DFT results

## MnNi₅ in Cmmm
DFT (LDA) results
magnetic moment: 5.66 μB/formula unit

## SrAl2S4 in I422
r²SCAN+rVV10 results
magnetic moment: 0.00 μB/formula unit

## Co₅Ni in P4/mmm
DFT (r2SCAN) results
magnetic moment: 10.27 μB/formula unit

## ZrCr2Pd9 in P4/mmm
DFT-PBEsol results
remark: another spin order may be lower
magnetic moment: 5.60 μB/formula unit